Simulation summary

Formula  Space group  Method  Plasma frequency [eV]  Fermi velocity v_F (rms) [×10⁵ m/s]  Resistivity–mean free path product (ρλ) [×10⁻¹⁶ Ω m²]  Minimum plasma energy ħω_p [eV]  Maximum Drude plasma frequency [eV]  Resistivity–mean free path product along the best axis [×10⁻¹⁶ Ω m²]
intermetallic Pt₃Au₇  #12  r²SCAN  5.78  7.10  11.8  5.51  6.18  10.1